DFT results

Q: What does r²SCAN give for W4MnB3 (space group I4/mcm)?
A: The net moment is 0.00 μB per formula unit.

Task: estimate the DFT-LDA result for TiV2MoO6 (space group R3, rhombohedral) (remark: other calculations of this phase find no net moment).
Answer: net moment 2.02 μB per formula unit

Task: estimate the r2SCAN+rVV10 result for Rb2CuIrF6 (space group Fm-3m, cubic).
Answer: total magnetic moment 0.00 μB per formula unit

Task: estimate the r²SCAN result for Sr2GdRuO6 (space group P2_1/c, monoclinic).
Answer: net moment per formula unit 0.00 μB

Q: What does r²SCAN give for BiScO3 (bismuth scandate) (space group R3c, rhombohedral)?
A: The net magnetic moment per formula unit is 0.00 μB.

Task: estimate the r²SCAN result for CaNi5Sb3 (space group Cmcm, orthorhombic).
Answer: total spin moment per formula unit 0.00 μB

Task: estimate the r2SCAN+rVV10 result for Cu2B2SeS3 (space group C2).
Answer: magnetic moment per formula unit 0.00 μB

Q: What does r2SCAN+rVV10 give for C5H10Cl2CuN4 (space group P-1, triclinic)?
A: The magnetic moment is 1.00 μB/formula unit.